At the HSE06 level, tetragonal IrY₂Si₂ (P4/mbm) (remark: doubtful: it includes the strain energy of another functional's geometry) shows a formation energy of -1.08 eV atom⁻¹.
At the r2SCAN+rVV10 with HSE06 band edges level, interstitial H in BaAg2SnSe4 (I222) (in the growth that favours it most) shows a midgap formation energy of 1.32 eV.
At the r2SCAN level, monoclinic V₄CN (P2₁/c) shows a V 3d projected DOS at the Fermi level (states/eV per V atom) of 0.76, a C 2p projected DOS at the Fermi level (states/eV per C atom) of 0.035 and a N 2p projected DOS at the Fermi level (states/eV per N atom) of 0.033.
At the PBE0 level, Si_{N}–C_{N} in β-Si₃N₄ (P6₃/m) shows a metastable E(0/+) - E_VBM of 1.20 eV.
According to r2SCAN, the (110) surface of V4SiSb2 (I4/mcm) has a γ_surf of 1.15 J/m².
At the r2SCAN level, rhombohedral Ba₇GeB₆O₁₈ (R-3) shows a magnitude of the B quadrupole coupling constant of 2.50 MHz and a highest NQR transition frequency for B of 1.28 MHz.
At the r2SCAN with HSE06 band edges level, F_{O} in takedaite (Ca₃B₂O₆) (in the growth environment that most promotes this defect) (remark: further charges may be stable) shows a formation energy (charge +1, Fermi level at VBM) of -2.43 eV, a formation energy (charge 0, Fermi level at VBM) of 2.51 eV and a formation energy (charge -1, Fermi level at VBM) of 6.54 eV.
At the r2SCAN level, CaYMg6 (Amm2) shows an average Ca Bader charge of 1.22 e, an average Y Bader charge of 1.03 e and an average Mg Bader charge of -0.37 e.